Computed values

r2SCAN with HSE06 band edges run on dolomite calcium magnesium carbonate in R-3, rhombohedral, magnesium vacancy (VMg), growth conditions most conducive to defect formation (remark: further charges may be stable) finished: formation energy at the VBM for charge state -1 = 5.01 eV, formation energy at the VBM for charge state -2 = 7.64 eV
DFT-r2SCAN run on Ni3YSi3 in I4/mmm, tetragonal finished: unscreened Drude plasma energy = 4.99 eV, lowest principal unscreened plasma frequency = 3.32 eV, lowest plasmon frequency = 18.31 eV, opaque-surface solar absorptance α_sol = 45 %, visible light transmittance of a 10 nm film = 35 %, energy width ΔE of the hyperbolic window = 0.00 eV
DFT-r2SCAN run on NiAu in P4/nmm finished: imaginary part of the dielectric constant due to interband transitions at 3 eV = 9.2, imaginary part of the dielectric constant due to interband transitions at 5 eV = 5.7
DFT-r2SCAN run on Sn3Ti2 in P4/m, tetragonal finished: r.m.s. velocity on the Fermi surface = 1.86 10⁵ m/s, plasma frequency along the a axis = 1.91 eV, ωp (E ∥ b) = 1.91 eV, c-axis plasma frequency = 1.93 eV
G0W0 from r2SCAN run on V2O3 in C2/c, start: r²SCAN finished: spin splitting of the conduction band edge (r2SCAN+G0W0) = 0.00 eV, quasiparticle spin splitting of the VB edge in r²SCAN-based G_0W_0 = 0.00 eV
DFT-r2SCAN run on Ag3Ba6O in Cmc21, orthorhombic finished: density of states at the Fermi level = 0.85 per eV per atom
r2SCAN+U run on CoNaRb2F6 in Immm, orthorhombic, (110) facet, NaCoF4 termination above F and, on the other side, F termination above 2 Rb finished: average surface energy of the two slab faces = 0.48 J/m2, position of filled surface states above the valence band edge = 0.54 eV, directionally averaged mean tensile surface stress f = 0.6 N/m
DFT-r2SCAN run on GeTe2O6 in P21/c, monoclinic, (011) facet, O termination above Te and O, from the bulk band edges finished: surface EA = 2.53 eV
r2SCAN+rVV10 run on Y8Ge3PTe4 in R-3m, rhombohedral finished: elastic shear modulus = 47.0 GPa, Young's modulus = 115 GPa, ν = 0.23, mass density = 5.66 g/cm^3, incompressibility K = 69.9 GPa, elastic anisotropy (universal index) = 0.62
optPBE-vdW run on CuPd3Mg4 in Pmmm, orthorhombic finished: DOS within ~0.4 eV of EF = 0.352 states/eV per atom
DFT-r2SCAN run on SrCaSn2 in P4/mmm finished: ε′(633 nm) = -5.6, ε″(633 nm) = 7.3
rev-vdW-DF2 run on SiSb2Te4 in R-3m, rhombohedral finished: minimum optical phonon frequency ω_min at the Γ point (imaginary modes negative) = 37.81 cm-1